DFT results

Q: What does r²SCAN+rVV10 give for an ordered Cd$_{0.25}$Zn$_{0.75}$Se(114) slab (No. 115) (top layer CdZn$_{3}$Se$_{4}$, then CdZn$_{3}$Se$_{4}$)?
A: The computed E$_{gap}$ at the surface is 1.54 eV.

Q: What does r²SCAN give for the (101) surface of zircon (ZrSiO$_{4}$) (top layer Zr, then 2 O)?
A: The computed E$_{gap}$ at the surface is 4.34 eV.

Q: What does r²SCAN give for a MgP$_{2}$(100) slab (No. 96) (top layer P, then P and Mg)?
A: The computed E$_{gap}$ at the surface is 0.00 eV.

Task: estimate the r²SCAN result for the (001) surface of KBiP2S6 (P21) (ending in half a plane of K over S).
Answer: computed E$_{gap}$ at the surface 2.53 eV

Q: What does r²SCAN+rVV10 give for an YScTe$_{3}$(10$\bar{2}$) slab (No. 11) (top layer Te, then Te and Sc)?
A: The computed E$_{gap}$ at the surface is 0.66 eV.